| compound | symmetry | method | valence-band spin splitting [meV] | spin-splitting parameter α of the valence band [eV Å] | conduction-electron spin splitting [meV] | spin-splitting coefficient α for conduction electrons [eV Å] |
|---|---|---|---|---|---|---|
| C20H14N2O8 | P-1 | r2SCAN + SOC | 0.00 | 0.00 | 0.00 | 0.00 |
| C13H13N3O6 | P-1 | r2SCAN + SOC | 0.00 | 0.00 | 0.00 | 0.00 |